Computed values

With r²SCAN, we obtain for VCr3Al2C2 (P3m1) a plasma frequency of 2.10 eV, a rms Fermi velocity of 1.91 ×10⁵ m/s, a resistivity times mean free path of 24.8 ×10⁻¹⁶ Ω m², a lowest plasma frequency of 0.64 eV, a highest plasma frequency of 2.53 eV and a resistivity times mean free path along best axis of 17.4 ×10⁻¹⁶ Ω m². Calculations on PdGaO2 (R-3m) with r²SCAN yield a plasma frequency of 3.86 eV, a rms Fermi velocity of 7.43 ×10⁵ m/s, a resistivity times mean free path of 24.6 ×10⁻¹⁶ Ω m², a lowest plasma frequency of 1.08 eV, a highest plasma frequency of 4.66 eV and a resistivity times mean free path along best axis of 16.9 ×10⁻¹⁶ Ω m². Calculations on Y5ScP6 (C2/m) with r²SCAN yield a plasma frequency of 1.85 eV, a rms Fermi velocity of 6.07 ×10⁵ m/s, a resistivity times mean free path of 89.3 ×10⁻¹⁶ Ω m², a lowest plasma frequency of 1.84 eV, a highest plasma frequency of 1.86 eV and a resistivity times mean free path along best axis of 88.2 ×10⁻¹⁶ Ω m². Calculations on La3Ir2CuIn3 (P-62m) with r²SCAN yield a plasma frequency of 3.67 eV, a rms Fermi velocity of 4.33 ×10⁵ m/s, a resistivity times mean free path of 17.1 ×10⁻¹⁶ Ω m², a lowest plasma frequency of 2.77 eV, a highest plasma frequency of 5.00 eV and a resistivity times mean free path along best axis of 9.39 ×10⁻¹⁶ Ω m². With r²SCAN, we obtain for MgCrAu6 (P4/mmm) a plasma frequency of 6.43 eV, a rms Fermi velocity of 9.06 ×10⁵ m/s, a resistivity times mean free path of 11.2 ×10⁻¹⁶ Ω m², a lowest plasma frequency of 6.30 eV, a highest plasma frequency of 6.69 eV and a resistivity times mean free path along best axis of 10.4 ×10⁻¹⁶ Ω m². Calculations on LaMgAu2Ga2 (P-3m1) with r²SCAN yield a plasma frequency of 4.94 eV, a rms Fermi velocity of 6.50 ×10⁵ m/s, a resistivity times mean free path of 13.6 ×10⁻¹⁶ Ω m², a lowest plasma frequency of 3.48 eV, a highest plasma frequency of 5.53 eV and a resistivity times mean free path along best axis of 11.3 ×10⁻¹⁶ Ω m². With r²SCAN, we obtain for LaPt2As2 (I4/mmm) a plasma frequency of 5.33 eV, a rms Fermi velocity of 6.68 ×10⁵ m/s, a resistivity times mean free path of 12.4 ×10⁻¹⁶ Ω m², a lowest plasma frequency of 3.91 eV, a highest plasma frequency of 5.92 eV and a resistivity times mean free path along best axis of 10.6 ×10⁻¹⁶ Ω m². With r²SCAN, we obtain for Ba4Au3S (Pm) a plasma frequency of 1.79 eV, a rms Fermi velocity of 3.69 ×10⁵ m/s, a resistivity times mean free path of 59.7 ×10⁻¹⁶ Ω m², a lowest plasma frequency of 1.06 eV, a highest plasma frequency of 2.32 eV and a resistivity times mean free path along best axis of 33.4 ×10⁻¹⁶ Ω m². With r²SCAN, we obtain for CaMg3Zn4 (Pmma) a plasma frequency of 5.68 eV, a rms Fermi velocity of 7.82 ×10⁵ m/s, a resistivity times mean free path of 12.6 ×10⁻¹⁶ Ω m², a lowest plasma frequency of 5.35 eV, a highest plasma frequency of 5.96 eV and a resistivity times mean free path along best axis of 12.0 ×10⁻¹⁶ Ω m². Calculations on LaMg3Co8 (R3m) with r²SCAN yield a plasma frequency of 3.38 eV, a rms Fermi velocity of 2.81 ×10⁵ m/s, a resistivity times mean free path of 15.0 ×10⁻¹⁶ Ω m², a lowest plasma frequency of 2.40 eV, a highest plasma frequency of 3.78 eV and a resistivity times mean free path along best axis of 12.1 ×10⁻¹⁶ Ω m². Calculations on Rh2SnBi (P-6m2) with r²SCAN yield a plasma frequency of 6.38 eV, a rms Fermi velocity of 8.35 ×10⁵ m/s, a resistivity times mean free path of 10.2 ×10⁻¹⁶ Ω m², a lowest plasma frequency of 4.97 eV, a highest plasma frequency of 6.98 eV and a resistivity times mean free path along best axis of 8.67 ×10⁻¹⁶ Ω m². With r²SCAN, we obtain for Sr2PdAmO6 (P21/c) a plasma frequency of 0.31 eV, a rms Fermi velocity of 1.51 ×10⁵ m/s, a resistivity times mean free path of 982 ×10⁻¹⁶ Ω m², a lowest plasma frequency of 0.18 eV, a highest plasma frequency of 0.41 eV and a resistivity times mean free path along best axis of 658 ×10⁻¹⁶ Ω m².